Calculated properties

optB88-vdW predicts that tetragonal silver gallium disulfide has a conventional cell volume of 361.0 Å³, a number of formula units Z of 4 and a volume per atom of 22.56 Å³.
GGA-PBEsol predicts that CdSr₄ (Pm3̄m, cubic) has a cell volume V (5 atoms) of 253.2 Å³ and a volume per atom of 50.65 Å³.